Computed values

Within DFT-r2SCAN, rhombohedral Nb₂V₃Si (R-3m) is found to have an interband imaginary permittivity ε″ at 3 eV of 19 and an interband imaginary permittivity ε″ at 5 eV of 13. tetragonal Sc₂Ru₅B₂As (P4/mbm) was studied in DFT-r2SCAN, where its interband imaginary permittivity ε″ at 0.5 eV equals 75, its interband imaginary permittivity ε″ at 0.75 eV equals 33, its interband imaginary permittivity ε″ at 1 eV equals 24, its interband imaginary permittivity ε″ at 1.25 eV equals 17, its interband imaginary permittivity ε″ at 1.5 eV equals 13 and its interband imaginary permittivity ε″ at 2 eV equals 19.